DFT results

r2SCAN + spin-orbit coupling run on rhombohedral GeSb2Te4 (GST124) in R3m, rhombohedral (remark: The undoped crystal's own electrons and holes change the coefficient by 10 μV/K or more up to 10¹⁹ per cm³ at 300 K, up to 10²⁰ at 600 K and up to 10²⁰ at 900 K, and the second set's often at heavier doping and lower temperature too. Those values hang on the overlap, and on giving electrons and holes the same relaxation time. r2SCAN can close a real gap. HSE06 gives these bands no gap) finished: σ_aa/τ at zero doping and T = 300 K = 4.3 ×10¹⁸ per Ω m s, σ_aa/τ at zero doping and T = 600 K = 7.9 ×10¹⁸ per Ω m s, σ_aa/τ at zero doping and T = 900 K = 12 ×10¹⁸ per Ω m s, conductivity-to-relaxation-time ratio (undoped, c direction, 300 K) = 1.5 ×10¹⁸ per Ω m s, conductivity-to-relaxation-time ratio (undoped, c direction, 600 K) = 2.5 ×10¹⁸ per Ω m s, conductivity-to-relaxation-time ratio (undoped, c direction, 900 K) = 4.5 ×10¹⁸ per Ω m s
HSE06 + spin-orbit coupling run on hexagonal SnNaP in P63mc, hexagonal finished: σ_aa/τ at zero doping and T = 600 K = 0.00054 ×10¹⁸ per Ω m s, σ_aa/τ at zero doping and T = 900 K = 0.026 ×10¹⁸ per Ω m s, conductivity-to-relaxation-time ratio (undoped, c direction, 600 K) = 0.0010 ×10¹⁸ per Ω m s, conductivity-to-relaxation-time ratio (undoped, c direction, 900 K) = 0.050 ×10¹⁸ per Ω m s
r2SCAN + spin-orbit coupling run on tetragonal ZnCdTe2 in I-42d, tetragonal finished: electrical conductivity per relaxation time σ/τ of the undoped material at 900 K = 0.0021 ×10¹⁸ per Ω m s
HSE06 + spin-orbit coupling run on HgZnSe2 in Pna21 finished: electrical conductivity per relaxation time σ/τ of the undoped material at 600 K = 0.00029 ×10¹⁸ per Ω m s, electrical conductivity per relaxation time σ/τ of the undoped material at 900 K = 0.012 ×10¹⁸ per Ω m s
r2SCAN + spin-orbit coupling run on orthorhombic NiScSi3 in Cmmm, orthorhombic (remark: The undoped crystal's own electrons and holes change the coefficient by 10 μV/K or more up to 10²¹ per cm³ at 300 K, up to 10²¹ at 600 K and up to 10²¹ at 900 K, and the second set's often at heavier doping and lower temperature too. Those values hang on the overlap, and on giving electrons and holes the same relaxation time) finished: electrical conductivity per relaxation time σ/τ of the undoped material at 300 K = 350 ×10¹⁸ per Ω m s, electrical conductivity per relaxation time σ/τ of the undoped material at 600 K = 350 ×10¹⁸ per Ω m s, electrical conductivity per relaxation time σ/τ of the undoped material at 900 K = 340 ×10¹⁸ per Ω m s
HSE06 + spin-orbit coupling run on triclinic AsTeSe2 in P1, triclinic finished: electrical conductivity per relaxation time σ/τ of the undoped material at 900 K = 0.0018 ×10¹⁸ per Ω m s
HSE06 + spin-orbit coupling run on tetragonal In2CuPS2 in I-4m2, tetragonal finished: σ_aa/τ at zero doping and T = 600 K = 0.00034 ×10¹⁸ per Ω m s, σ_aa/τ at zero doping and T = 900 K = 0.016 ×10¹⁸ per Ω m s, conductivity-to-relaxation-time ratio (undoped, c direction, 600 K) = 0.00037 ×10¹⁸ per Ω m s, conductivity-to-relaxation-time ratio (undoped, c direction, 900 K) = 0.017 ×10¹⁸ per Ω m s
r2SCAN + spin-orbit coupling run on HgZnTe2 in Pmn21 (remark: The undoped crystal's own electrons and holes change the coefficient by 10 μV/K or more up to 10¹⁸ per cm³ at 600 K and up to 10¹⁹ at 900 K, and the second set's often at heavier doping and lower temperature too. Those values, of which some even have their sign reversed, hang on the gap, and on giving electrons and holes the same relaxation time. r2SCAN usually makes a gap too narrow. HSE06 gives these bands a gap of 0.69 eV) finished: conductivity-to-relaxation-time ratio (undoped, c direction, 600 K) = 0.10 ×10¹⁸ per Ω m s, conductivity-to-relaxation-time ratio (undoped, c direction, 900 K) = 0.47 ×10¹⁸ per Ω m s
HSE06 + spin-orbit coupling run on tetragonal ZnNaP in P4/nmm, tetragonal finished: σ_aa/τ at zero doping and T = 900 K = 0.00032 ×10¹⁸ per Ω m s, conductivity-to-relaxation-time ratio (undoped, c direction, 900 K) = 2.3e-05 ×10¹⁸ per Ω m s
r2SCAN + spin-orbit coupling run on monoclinic YLa5N6 in C2/m, monoclinic (remark: The undoped crystal's own electrons and holes change the coefficient by 10 μV/K or more up to 10¹⁸ per cm³ at 300 K, up to 10²⁰ at 600 K and up to 10²⁰ at 900 K, and the second set's often at heavier doping and lower temperature too. Those values, of which some even have their sign reversed, hang on the gap, and on giving electrons and holes the same relaxation time. r2SCAN usually makes a gap too narrow. HSE06 gives these bands a gap of 0.74 eV) finished: electrical conductivity per relaxation time σ/τ of the undoped material at 300 K = 0.030 ×10¹⁸ per Ω m s, electrical conductivity per relaxation time σ/τ of the undoped material at 600 K = 1.0 ×10¹⁸ per Ω m s, electrical conductivity per relaxation time σ/τ of the undoped material at 900 K = 4.3 ×10¹⁸ per Ω m s
r2SCAN + spin-orbit coupling run on monoclinic AsP3 in Cm, monoclinic (remark: The undoped crystal's own electrons and holes change the coefficient by 10 μV/K or more up to 10¹⁹ per cm³ at 300 K, up to 10²⁰ at 600 K and up to 10²⁰ at 900 K, and the second set's often at heavier doping and lower temperature too. Those values, of which some even have their sign reversed, hang on the gap, and on giving electrons and holes the same relaxation time. r2SCAN usually makes a gap too narrow. HSE06 gives these bands a gap of 0.55 eV) finished: electrical conductivity per relaxation time σ/τ of the undoped material at 300 K = 0.19 ×10¹⁸ per Ω m s, electrical conductivity per relaxation time σ/τ of the undoped material at 600 K = 2.5 ×10¹⁸ per Ω m s, electrical conductivity per relaxation time σ/τ of the undoped material at 900 K = 7.3 ×10¹⁸ per Ω m s
r2SCAN + spin-orbit coupling run on orthorhombic SrBaGe in Pnma, orthorhombic (remark: The undoped crystal's own electrons and holes change the coefficient by 10 μV/K or more up to 10¹⁸ per cm³ at 300 K, up to 10¹⁹ at 600 K and up to 10²⁰ at 900 K, and the second set's often at heavier doping and lower temperature too. Those values, of which some even have their sign reversed, hang on the gap, and on giving electrons and holes the same relaxation time. r2SCAN usually makes a gap too narrow. HSE06 gives these bands a gap of 0.36 eV) finished: σ_aa/τ at zero doping and T = 300 K = 0.012 ×10¹⁸ per Ω m s, σ_aa/τ at zero doping and T = 600 K = 0.21 ×10¹⁸ per Ω m s, σ_aa/τ at zero doping and T = 900 K = 0.70 ×10¹⁸ per Ω m s, conductivity-to-relaxation-time ratio (undoped, b direction, 300 K) = 0.068 ×10¹⁸ per Ω m s, conductivity-to-relaxation-time ratio (undoped, b direction, 600 K) = 1.0 ×10¹⁸ per Ω m s, conductivity-to-relaxation-time ratio (undoped, b direction, 900 K) = 3.0 ×10¹⁸ per Ω m s